r2SCAN+U shifted to the HSE06 gap predicts that Mg2CoWO6 (P21/c) has a n∞ of 2.18, a high-frequency relative permittivity of 4.74, a RI at 589 nm of 2.27, a birefringence in the long-wavelength limit of 0.069, an optical birefringence at 589 nm of 0.093 and an Abbe value of 16.
r2SCAN shifted to the HSE06 gap predicts that Rb3Gd(PO4)2 (P-3m1, No. 164) has a n∞ of 1.60, a high-frequency relative permittivity of 2.56, a RI at 589 nm of 1.61, a birefringence in the long-wavelength limit of 0.008, an optical birefringence at 589 nm of 0.008 and an Abbe value of 76.
r2SCAN shifted to the HSE06 gap gives KEuFeH6 (F-43m) a n∞ of 2.15, a high-frequency relative permittivity of 4.64, a RI at 589 nm of 2.94, an optical absorption edge at 1 μm⁻¹ (direct transitions only) of 2.26 eV, a calculated optical absorption onset relative to Eg of 0.19 eV and an optical absorption edge at 10 μm⁻¹ (direct transitions only) of 2.28 eV.
r2SCAN shifted to the HSE06 gap gives BaSr2PbO5 (Immm, No. 71) a n∞ of 1.97, a high-frequency relative permittivity of 3.89, a RI at 589 nm of 2.03, a birefringence in the long-wavelength limit of 0.032, an optical birefringence at 589 nm of 0.031 and an Abbe value of 22.
r2SCAN shifted to the HSE06 gap gives RbTaTeO6 (Imma, No. 74) a n∞ of 1.88, a high-frequency relative permittivity of 3.55, a RI at 589 nm of 1.93, a birefringence in the long-wavelength limit of 0.087, an optical birefringence at 589 nm of 0.099 and an Abbe value of 31.
r2SCAN shifted to the HSE06 gap gives KLiS2O7 (P-1, No. 2) a n∞ of 1.56, a high-frequency relative permittivity of 2.45, a RI at 589 nm of 1.57, a birefringence in the long-wavelength limit of 0.010, an optical birefringence at 589 nm of 0.011 and an Abbe value of 83.
r2SCAN shifted to the HSE06 gap + SOC predicts that ordered Rb0.5Li0.5BiMo2O8 (C2/c, No. 15) has a n∞ of 2.22, a high-frequency relative permittivity of 4.93, a RI at 589 nm of 2.31, a birefringence in the long-wavelength limit of 0.065, an optical birefringence at 589 nm of 0.083 and an Abbe value of 17.
r2SCAN+rVV10 shifted to the HSE06 gap predicts that C7H7NO4 (Pna21) has a n∞ of 1.79, a high-frequency relative permittivity of 3.22, a RI at 589 nm of 1.87, a birefringence in the long-wavelength limit of 0.307, an optical birefringence at 589 nm of 0.346 and an Abbe value of 12.
r2SCAN+rVV10 shifted to the HSE06 gap predicts that cubic double perovskite Cs2KInCl6 has a n∞ of 1.66, a high-frequency relative permittivity of 2.76, a RI at 589 nm of 1.68, an Abbe value of 44, an optical absorption edge at 1 μm⁻¹ (direct transitions only) of 5.54 eV and a calculated optical absorption onset relative to Eg of 0.36 eV.
r2SCAN+rVV10 shifted to the HSE06 gap predicts that CsKTl2Br4 (P2/m) has a n∞ of 1.87, a high-frequency relative permittivity of 3.50, a RI at 589 nm of 1.93, a birefringence in the long-wavelength limit of 0.012, an optical birefringence at 589 nm of 0.014 and an Abbe value of 21.
r2SCAN+U shifted to the HSE06 gap gives ScMo2O6 (P2_1, No. 4) a n∞ of 2.67, a high-frequency relative permittivity of 7.11, a RI at 589 nm of 2.73, a birefringence in the long-wavelength limit of 0.170, an optical birefringence at 589 nm of 0.448 and an optical absorption edge at 1 μm⁻¹ (direct transitions only) of 1.29 eV.
r2SCAN shifted to the HSE06 gap predicts that EuAlH5 (P2_12_12_1, No. 19) has a n∞ of 2.23, a high-frequency relative permittivity of 4.97, a RI at 589 nm of 2.46, a birefringence in the long-wavelength limit of 0.003, an optical birefringence at 589 nm of 0.081 and an optical absorption edge at 1 μm⁻¹ (direct transitions only) of 2.33 eV.
r2SCAN shifted to the HSE06 gap predicts that CsAlF4·2H2O (C2/c, No. 15) has a n∞ of 1.43, a high-frequency relative permittivity of 2.06, a RI at 589 nm of 1.44, a birefringence in the long-wavelength limit of 0.017, an optical birefringence at 589 nm of 0.017 and an Abbe value of 100.
r2SCAN shifted to the HSE06 gap gives Rb2ThO3 (C2/m, No. 12) a n∞ of 1.80, a high-frequency relative permittivity of 3.24, a RI at 589 nm of 1.83, a birefringence in the long-wavelength limit of 0.044, an optical birefringence at 589 nm of 0.047 and an Abbe value of 40.
r2SCAN shifted to the HSE06 gap + SOC predicts that BiTa7O19 (P6322) has a n∞ of 2.25, a high-frequency relative permittivity of 5.07, a RI at 589 nm of 2.33, a birefringence in the long-wavelength limit of 0.036, an optical birefringence at 589 nm of 0.042 and an Abbe value of 21.
r2SCAN+U+rVV10 shifted to the HSE06 gap gives TlVCl3 (P6_3/mmc, No. 194) a n∞ of 1.99, a high-frequency relative permittivity of 3.96, a RI at 589 nm of 2.04, a birefringence in the long-wavelength limit of 0.023, an optical birefringence at 589 nm of 0.027 and an Abbe value of 26.
r2SCAN+rVV10 shifted to the HSE06 gap gives C22H20CdN6O10 (P-1, No. 2) a n∞ of 1.83, a high-frequency relative permittivity of 3.34, a RI at 589 nm of 1.91, a birefringence in the long-wavelength limit of 0.563, an optical birefringence at 589 nm of 0.695 and an Abbe value of 11.
r2SCAN+U shifted to the HSE06 gap gives Rb3Pb2NiF9 (P-3m1) a n∞ of 1.62, a high-frequency relative permittivity of 2.62, a RI at 589 nm of 1.64, a birefringence in the long-wavelength limit of 0.004, an optical birefringence at 589 nm of 0.004 and an Abbe value of 36.
r2SCAN+rVV10 shifted to the HSE06 gap gives Tl2PmP2S7 (C2/m, No. 12) a n∞ of 2.42, a high-frequency relative permittivity of 5.85, a RI at 589 nm of 2.54, a birefringence in the long-wavelength limit of 0.124, an optical birefringence at 589 nm of 0.141 and an Abbe value of 15.
r2SCAN+rVV10 shifted to the HSE06 gap gives LiAg4Cl5 (P3m1, No. 156) a n∞ of 1.84, a high-frequency relative permittivity of 3.38, a RI at 589 nm of 1.89, a birefringence in the long-wavelength limit of 0.088, an optical birefringence at 589 nm of 0.109 and an optical absorption edge at 1 μm⁻¹ (direct transitions only) of 2.75 eV.
r2SCAN shifted to the HSE06 gap gives AuInCr4S8 (F-43m, No. 216) a n∞ of 3.04, a high-frequency relative permittivity of 9.25, a RI at 589 nm of 3.77, an optical absorption edge at 1 μm⁻¹ (direct transitions only) of 1.04 eV, a calculated optical absorption onset relative to Eg of 0.09 eV and an optical absorption edge at 10 μm⁻¹ (direct transitions only) of 2.24 eV.
r2SCAN shifted to the HSE06 gap predicts that Na4CuAuAs2 (C2/m, No. 12) has a n∞ of 3.27, a high-frequency relative permittivity of 10.7, a RI at 589 nm of 2.80, a birefringence in the long-wavelength limit of 1.293, an optical birefringence at 589 nm of 2.327 and an optical absorption edge at 1 μm⁻¹ (direct transitions only) of 1.29 eV.
r2SCAN shifted to the HSE06 gap predicts that KBaAmO4 (I4mm, No. 107) has a n∞ of 2.00, a high-frequency relative permittivity of 3.98, a RI at 589 nm of 2.06, a birefringence in the long-wavelength limit of 0.104, an optical birefringence at 589 nm of 0.102 and an Abbe value of 20.
r2SCAN+rVV10 shifted to the HSE06 gap gives Ba4GeAs4 (P4_2/nmc, No. 137) a n∞ of 3.02, a high-frequency relative permittivity of 9.09, a RI at 589 nm of 3.37, a birefringence in the long-wavelength limit of 0.055, an optical birefringence at 589 nm of 0.278 and an optical absorption edge at 1 μm⁻¹ (direct transitions only) of 1.24 eV.
r2SCAN+rVV10 shifted to the HSE06 gap predicts that Sn3S2Br2 (C2/m) has a n∞ of 2.93, a high-frequency relative permittivity of 8.58, a RI at 589 nm of 3.55, a birefringence in the long-wavelength limit of 0.186, an optical birefringence at 589 nm of 0.529 and an optical absorption edge at 1 μm⁻¹ (direct transitions only) of 1.82 eV.
r2SCAN+rVV10 shifted to the HSE06 gap predicts that C6H8KNO4 (C2/c, No. 15) has a n∞ of 1.69, a high-frequency relative permittivity of 2.86, a RI at 589 nm of 1.74, a birefringence in the long-wavelength limit of 0.067, an optical birefringence at 589 nm of 0.079 and an Abbe value of 18.
r2SCAN shifted to the HSE06 gap gives KYP2O6 (C2/c) a n∞ of 1.60, a high-frequency relative permittivity of 2.57, a RI at 589 nm of 1.62, a birefringence in the long-wavelength limit of 0.015, an optical birefringence at 589 nm of 0.014 and an Abbe value of 52.
r2SCAN shifted to the HSE06 gap predicts that Ra3Sc2AmO9 (P-3m1, No. 164) has a n∞ of 2.22, a high-frequency relative permittivity of 4.91, a RI at 589 nm of 2.28, a birefringence in the long-wavelength limit of 0.065, an optical birefringence at 589 nm of 0.294 and an optical absorption edge at 1 μm⁻¹ (direct transitions only) of 1.74 eV.
r2SCAN shifted to the HSE06 gap gives SrIrF6 (Fm-3m, No. 225) a n∞ of 1.45, a high-frequency relative permittivity of 2.10, a RI at 589 nm of 1.47, an optical absorption edge at 1 μm⁻¹ (direct transitions only) of 5.64 eV, a calculated optical absorption onset relative to Eg of 3.58 eV and an optical absorption edge at 10 μm⁻¹ (direct transitions only) of 6.11 eV.
r2SCAN+U shifted to the HSE06 gap predicts that ordered Ba0.375Sr0.625MoO3 (P222, No. 16) has a n∞ of 2.72, a high-frequency relative permittivity of 7.38, a birefringence in the long-wavelength limit of 0.823, an optical birefringence at 589 nm of 1.353, an optical absorption edge at 1 μm⁻¹ (direct transitions only) of 1.59 eV and a calculated optical absorption onset relative to Eg of 0.54 eV.
r2SCAN+rVV10 shifted to the HSE06 gap predicts that ordered InI0.25Br0.25Cl0.5 (P2/m, No. 10) has a n∞ of 2.66, a high-frequency relative permittivity of 7.06, a RI at 589 nm of 2.95, a birefringence in the long-wavelength limit of 0.098, an optical birefringence at 589 nm of 0.187 and an optical absorption edge at 1 μm⁻¹ (direct transitions only) of 1.53 eV.
r2SCAN shifted to the HSE06 gap predicts that Mg2TiTa2N6 (C2/m, No. 12) has a n∞ of 2.90, a high-frequency relative permittivity of 8.42, a RI at 589 nm of 3.25, a birefringence in the long-wavelength limit of 0.545, an optical birefringence at 589 nm of 0.746 and an optical absorption edge at 1 μm⁻¹ (direct transitions only) of 2.64 eV.